Computed values

When La on Sr's site in scheelite SrWO4 (space group I41/a) is calculated with the study of a defect in HSE06 (with r²SCAN's lattice and size correction), the HSE06 donor charge transition level below the conduction band minimum is 0.96 eV and the deepest defect level from the nearest band edge (HSE06) is 0.96 eV.